[DFT-r2SCAN] monoclinic CrPt₈Ga₂ (space group No. 12): average Bader charge of Cr = 1.18 e, average Bader charge of Pt = -0.39 e, average Bader charge of Ga = 0.97 e